Simulation summary

Ba4CaSnNb2O12 [R-3m, rhombohedral] by Meep, on r²SCAN with the gap of HSE06 => wire-grid extinction ratio at 193 nm 36.4 dB, wire-grid transmittance at 193 nm 25 %
gallium orthovanadate (GaVO4) [Cmcm, orthorhombic] by Meep, on r²SCAN with the gap of HSE06 => wire-grid extinction ratio at 193 nm 30.9 dB, wire-grid transmittance at 193 nm 25 %
PrCoGe [P4/nmm, tetragonal] by Meep, on r²SCAN => wire-grid extinction ratio at 193 nm 20.5 dB, wire-grid transmittance at 193 nm 31 %
Sc4Ag3Zn [P4/mmm, tetragonal] by Meep, on r²SCAN => wire-grid extinction ratio at 193 nm 22.8 dB, wire-grid transmittance at 193 nm 32 %